Simulation summary

We ran MS0 on TlNaKPO4 in I-4 and found that its volume of the unit cell is 256.2 Å³ and its number of formula units Z is 2.

When Al18Zn3VTi6 in R-3 is calculated with DFT-r2SCAN, the unit cell volume (hexagonal axes) is 1276 Å³ and the number of formula units Z is 3.

We ran PET-OMat-S (machine-learned potential) on Pd3CoPtNi7 in Pmm2 and found that its volume of the conventional unit cell (Z = 1) is 149.4 Å³.

When UHg2RbCl6 in P-3m1 is calculated with r²SCAN+rVV10, the unit cell volume is 344.6 Å³ and the number of formula units Z is 1.

When AlGaAg2O4 in P-3m1 is calculated with DFT-r2SCAN, the unit cell volume is 91.92 Å³ and the number of formula units Z is 1.

We ran r²SCAN+rVV10 on Na2Ba3HgPo2Te2 in P4/nmm and found that its unit cell volume is 765.6 Å³, its number of atoms in the cell is 20 and its volume per atom is 38.28 Å³.

We ran r²SCAN+rVV10 on LiNaGeBr4 in Imma and found that its unit cell volume is 767.2 Å³, its number of formula units Z is 4 and its volume per atom is 27.40 Å³.

When V2HgO6 in C2/m is calculated with r²SCAN+rVV10, the unit-cell volume (18 atoms) is 216.7 Å³.

When GaPtBa in P4/nmm is calculated with DFT-r2SCAN, the volume of the unit cell is 168.1 Å³, the number of atoms in the cell is 6 and the volume per atom is 28.01 Å³.

When AlCu in Pm-3m is calculated with DFT-PBE, the cell volume V is 26.99 Å³ and the number of atoms in the cell is 2.

When Zn4STe3 in I-42m is calculated with DFT-HSE06, the volume of the unit cell (16 atoms) is 423.0 Å³ and the volume per atom is 26.44 Å³.

We ran r²SCAN+D4 on SbTe2 in P-3m1 and found that its volume of the conventional unit cell is 96.42 Å³ and its number of atoms in the cell is 3.

We ran DFT-r2SCAN on FeCo4Ni8 in C2/m and found that its cell volume is 277.7 Å³, its number of atoms in the cell is 26 and its volume per atom is 10.68 Å³.

When Cd2ZnBeSeTe3 in Cm is calculated with DFT-HSE06, the unit-cell volume (16 atoms) is 458.7 Å³.

When Mo5Cu4O17 in P-1 is calculated with r²SCAN+U, the volume of the unit cell (52 atoms) is 635.4 Å³.

We ran DFT-r2SCAN on YBiB2O6 in Pmn21 and found that its volume of the conventional unit cell (20 atoms) is 224.6 Å³.

When MoW2 in P-3m1 is calculated with DFT-PBEsol, the volume of the conventional unit cell is 46.82 Å³ and the number of atoms in the cell is 3.

When WMoGeSi3 in Cm is calculated with PET-OMAD-S (machine-learned potential), the cell volume V is 164.4 Å³ and the number of formula units Z is 2.

We ran DFT-r2SCAN on TaAl2LiO6 in R3 and found that its unit-cell volume (hexagonal axes, 30 atoms) is 284.7 Å³.

When fluorite-type SrCl2 in Fm-3m is calculated with DFT-r2SCAN, the unit cell volume (Z = 4) is 342.6 Å³.

When CuPdZr2 in P4/mmm is calculated with DFT-r2SCAN, the volume of the unit cell (4 atoms) is 71.63 Å³ and the volume per atom is 17.91 Å³.

When Fe2MgF6 in Cmmm is calculated with r²SCAN+U, the unit-cell volume is 425.5 Å³ and the number of atoms in the cell is 36.

We ran DFT-r2SCAN on ScAgS2 in I-42d and found that its cell volume (16 atoms) is 387.1 Å³.

When LaLiSiO4 in I-4 is calculated with DFT-r2SCAN, the unit cell volume (Z = 2) is 173.2 Å³.

When Zn11PdCa in C2/m is calculated with DFT-r2SCAN, the volume of the conventional unit cell is 402.0 Å³ and the number of formula units Z is 2.

When WMo2C3 in R32 is calculated with optB86b-vdW, the unit-cell volume (hexagonal axes, 18 atoms) is 187.0 Å³.

We ran DFT-r2SCAN on Sn2RuNiEr2SiTe in P4/nmm and found that its conventional cell volume (Z = 2) is 337.9 Å³.

We ran DFT-PBE on TiHfSrBaO6 in Pmm2 and found that its cell volume V is 138.2 Å³ and its number of formula units Z is 1.

When Sn6Tl6MgCs6 in R-3 is calculated with r²SCANh, the volume of the conventional unit cell (hexagonal axes) is 2373 Å³ and the number of atoms in the cell is 57.

When CuWNbTi in Pmmm is calculated with DFT-r2SCAN, the cell volume V is 62.16 Å³ and the number of formula units Z is 1.

When MoCrAs2 in Pmc21 is calculated with SevenNet-0 (machine-learned potential), the volume of the unit cell is 127.4 Å³, the number of formula units Z is 2 and the volume per atom is 15.93 Å³.

We ran PBE+D3(BJ) on Zn2Cd2S3Te in P3m1 and found that its cell volume is 193.9 Å³ and its number of formula units Z is 1.